barium thorium neptunium nitride BaTh2NpN5 in Immm; DFT-r2SCAN; hole mass (along c): 0.92 m_e; hole mass (along a): 3.1 m_e; hole mass (along b): 6.1 m_e
(NH4)2ReI6 in P4/mnc; r2SCAN+rVV10; hole mass (in the ab plane): 2.7 m_e; hole mass (along c): 23 m_e